## Cr6SbSe5 [P-62m], (11-20) surface
r2SCAN+rVV10 results
surface energy: 0.8 J/m²

## MgCuAs [Pnma], (410) surface
DFT (r2SCAN) results
surface energy: 0.7 J/m²

## ZnS (zinc(II) sulfide) [#62], (111) facet
r2SCAN+D4 results
remark: perhaps lowered by a distortion
surface energy: 0.4 J/m²

## intermetallic OsIr<sub>7</sub>Al<sub>8</sub>(210) [#221]
DFT (PBEsol) results
surface energy: 2.8 J/m²

## BaSiO<sub>3</sub> (barium metasilicate) [#15], (11-1) facet, terminated by O (out of SiO), with O, Si (out of SiO) and O beneath
DFT (r2SCAN) results
surface energy: 0.6 J/m²

## lithium iridium silicide LiIr<sub>2</sub>Si [#225], (100) facet
DFT (r2SCAN) results
surface energy: 2.4 J/m²

## MnGeP2 [I-42d], (112) surface
DFT (r2SCAN) results
remark: may be polar
surface energy: 1.0 J/m²

## Nb4O5 [P42/nmc], (101) surface
DFT (r2SCAN) results
surface energy: 1.8 J/m²

## iron cobalt germanide Fe<sub>3</sub>Co<sub>4</sub>Ge<sub>2</sub> [#164], (10-11) facet
DFT (r2SCAN) results
surface energy: 2.4 J/m²

## ordered Cd<sub>0.5</sub>Hg<sub>0.5</sub>Te(110) [#122], 13.8 Å film
r2SCAN+D3(BJ)-ATM results
surface energy: 0.3 J/m²

## Tl<sub>2</sub>SiF<sub>6</sub> (thallium(I) hexafluorosilicate) [#186], (10-10) facet
r2SCAN+rVV10 results
surface energy: 0.3 J/m²

## Ir<sub>4</sub>Si<sub>3</sub>As<sub>2</sub>Te<sub>3</sub>(021) [#1]
r2SCAN+rVV10 results
remark: may be polar
surface energy: 1.4 J/m²

## lithium iron selenide LiFeSe<sub>2</sub> [#156], (01-11) facet
DFT (r2SCAN) results
remark: may be polar
surface energy: 0.3 J/m²

## intermetallic Mn<sub>7</sub>Co(211) [#229]
DFT (r2SCAN) results
surface energy: 1.8 J/m²

## intermetallic Nd<sub>2</sub>PdAu<sub>2</sub>(11-3) [#12]
DFT (r2SCAN) results
surface energy: 0.9 J/m²

## potassium chromium sulfide KCr<sub>5</sub>S<sub>8</sub> [#12], (20-1) facet, terminated by a half layer of K, with CrS beneath
DFT (r2SCAN) results
surface energy: 0.4 J/m²

## InZnAsTe(01-15) [#160]
DFT (r2SCAN) results
remark: may be polar
surface energy: 0.6 J/m²

## Hf2ZrPb [Cmcm], (110) surface
DFT (r2SCAN) results
surface energy: 1.3 J/m²

## intermetallic TiW<sub>4</sub>(110) [#87], 19.9 Å film
PET-MAD-S 1.6 (machine-learned potential) results
surface energy: 4.1 J/m²

## Mg<sub>4</sub>P<sub>6</sub>N<sub>12</sub>Te(10-10) [#160]
DFT (r2SCAN) results
remark: may be polar
surface energy: 1.9 J/m²

## titanium nitride Ti<sub>6</sub>N [#163], (2-1-11) facet
DFT (r2SCAN) results
surface energy: 2.3 J/m²

## NbNi [P4/mmm], (101) surface, 13.2 Å film
r2SCAN+rVV10 results
remark: doubtful: it includes the strain energy of another functional's geometry
surface energy: 2.7 J/m²

## platinum germanide Pt<sub>3</sub>Ge<sub>2</sub> [#63], (130) facet, Pt-terminated, with Ge beneath
DFT (r2SCAN) results
surface energy: 1.0 J/m²

## cesium platinum oxide CsPt<sub>3</sub>O<sub>6</sub> [#63], (011) facet
DFT (r2SCAN) results
surface energy: 0.5 J/m²

## bismuth tin telluride BiSnTe [#164], (0001) facet
r2SCAN+rVV10 results
surface energy: 0.2 J/m²

## Y<sub>2</sub>AsS(10-14) [#166]
r2SCAN+rVV10 results
surface energy: 0.9 J/m²

## mullite-type Fe<sub>4</sub>Bi<sub>2</sub>O<sub>9</sub>(010)
r2SCAN+U results
surface energy: 0.8 J/m²

## β-niobium subcarbide(20-21) [#162]
DFT (r2SCAN) results
surface energy: 3.0 J/m²

## InVSe2 [P-6m2], (11-20) surface, 8.2 Å film
DFT (r2SCAN) results
surface energy: 0.8 J/m²

## intermetallic YCu<sub>4</sub>Zn<sub>2</sub>(321) [#139]
DFT (r2SCAN) results
surface energy: 1.5 J/m²

## iridium boride IrB<sub>3</sub> [#194], (11-20) facet, 4.4 Å film
hybrid DFT (HSE06) results
remark: doubtful: it includes the strain energy of another functional's geometry
surface energy: 2.2 J/m²

## BeMg<sub>2</sub>Si<sub>3</sub>P<sub>6</sub>(103) [#122]
DFT (r2SCAN) results
remark: may be polar
surface energy: 1.1 J/m²